* titanium(IV) oxide in Cmc21: rigid-ion Morse (force field) unit-cell volume 558.5 Å³, number of atoms in the cell 24
* TiAl3-type TaPd3: PET-OMAD-S (machine-learned potential) cell volume (8 atoms) 119.3 Å³
* TaNbN in P3m1: AM05 cell volume 39.86 Å³, number of formula units Z 1, volume per atom 13.29 Å³
* Mn9PtNi2 in P4/mmm: PET-OMat-S (machine-learned potential) (remark: not the ground state) conventional cell volume 142.2 Å³, number of formula units Z 1
* Mo5PtAl2 in P-4m2: GGA-PBEsol volume of the unit cell (Z = 1) 120.1 Å³
* Sr2HfSnO6 in Fm-3m: GGA-PBEsol unit cell volume (40 atoms) 544.5 Å³, volume per atom 13.61 Å³
* Li2MgZnN2 in R3m: r2SCAN meta-GGA unit cell volume (hexagonal axes) 177.7 Å³, number of formula units Z 3
* K2AuTl in Cmcm: r2SCAN meta-GGA volume of the unit cell 582.9 Å³, number of formula units Z 4
* Hf2S3 in C2/m: DFT-LDA cell volume V (20 atoms) 371.3 Å³
* U2PH2Se in P-3m1: r2SCAN meta-GGA unit-cell volume 100.6 Å³, number of atoms in the cell 6, volume per atom 16.76 Å³
* H2Cl2O5 in P1: r2SCAN+D4 unit cell volume (9 atoms) 123.8 Å³
* BaPbTiSnO6 in Pmmm: r2SCAN+rVV10 unit cell volume (Z = 1) 130.7 Å³, volume per atom 13.07 Å³